We ran r²SCAN+rVV10 on rhombohedral Ga₂O₃(011̄2) on top of MgTi₂O₅(110) and found that its ideal work of separation (W_sep) is 1.51 J/m2, its minimum distance across the interface d_min is 1.90 Å and its interface dipole is 0.53 eV.